Computed values

crystal; space group; method; result
Ca2Ni3CuSi2; P3m1; PBEsol; calculated E_gap 0.00 eV
In2HfSe3; P2_1/m; r²SCAN+rVV10; calculated E_gap 0.09 eV
Na2AgPbF6; R3; r2SCAN; "R at λ = 450 nm 4 %; R at λ = 550 nm 1 %; R at λ = 633 nm 1 %; R at λ = 650 nm 3 %"
Nb2MoW; Ama2; r2SCAN; "D(E) averaged from about 0.4 eV below to about 0.4 eV above E_F 0.924 states/eV per atom; Γ-point frequency of the computational cell's topmost phonon branch 261.6 cm-1; mixing energy relative to Nb3W and Mo3W in the Pm-3n structure -21.70 meV atom⁻¹"